Calculated properties

Calculations on YAu2Zn4 (Cmmm, #65) with DFT-r2SCAN yield an ωp of 6.44 eV, a vF,rms of 8.81 ×10⁵ m/s, an electrical resistivity times electron MFP of 11.2 ×10⁻¹⁶ Ω m², a smallest principal plasma frequency of 4.77 eV, an ωp,max of 7.15 eV and a product of resistivity and electron mean free path along the most favourable axis of 9.25 ×10⁻¹⁶ Ω m².